DFT results

Crystal & Symmetry & Case & Theory & Result \\
\hline
Ni5La2B4 & C2/m & (20-1)-oriented surface, B-terminated, with La beneath & r2SCAN meta-GGA & work function 3.41 eV \\
K2B2S7 & C2/c & - & r2SCAN meta-GGA & highest polar longitudinal frequency 749 cm-1 \\
Zn2AlNO2 & Cmc21 & Ga substituting for Zn, 1 in 12 & HSE06 hybrid DFT & calculated widest gap near the Fermi level 2.976 eV; calculated gap between filled and empty levels 0.000 eV \\
TiHf2Te3H6 & Cm & - & TM & volume 12.9 Å³/atom \\
Cr3GaMg2S8 & R-3m & - & HSE06 hybrid DFT & calculated least direct gap 2.38 eV; calculated band gap with spin-orbit coupling 2.37 eV \\
GaZnHfSc & P4mm & - & r2SCAN meta-GGA & colour CIELAB (L*) 82; colour CIELAB (a*) 1; colour CIELAB (b*) 5; colour CIELAB (C*) 5 \\
MgCr2SnO6 & R3 & - & DFT (PBEsol) & lowest optical phonon at the zone centre (negative if imaginary) 189.1 cm⁻¹ \\
In3AgRbCsTe6 & C2/c & temperature: 300 & r2SCAN meta-GGA & lattice thermal conductivity in its best direction at 300 K by the Boltzmann equation in r2SCAN 0.26 W/(m K); mean lattice thermal conductivity with one isotope of each element at 300 K by the Boltzmann equation in r2SCAN 0.23 W/(m K); share of the heat-carrying phonons' scattering that is by four-phonon collisions at 300 K by the Boltzmann equation in r2SCAN 28.8 %; free path beyond which half of the heat is carried at 300 K by the Boltzmann equation in r2SCAN 9.4 nm; lattice thermal conductivity along a at 300 K by the Boltzmann equation in r2SCAN 0.26 W/(m K); lattice thermal conductivity along b at 300 K by the Boltzmann equation in r2SCAN 0.24 W/(m K) \\
Ca3Ge2P4 & P21/c & electrons & HSE06 + spin-orbit coupling & Seebeck coefficient at 600 K (doping 1e+18 per cm³) -614 μV/K; Seebeck coefficient at 600 K (doping 1e+19 per cm³) -416 μV/K; Seebeck coefficient at 600 K (doping 1e+20 per cm³) -226 μV/K; Seebeck coefficient at 600 K (doping 1e+21 per cm³) -67 μV/K \\
Co2YGe2 & I4/mmm & +3% (001) biaxial strain & DFT (PBEsol) & volume 15.7 Å³/atom \\
IrTe6I3 & R-3c & - & r2SCAN+rVV10 & calculated smallest direct gap 0.990 eV \\
PuSr3N4 & Fmm2 & - & r2SCAN meta-GGA & magnetisation 0.17 T \\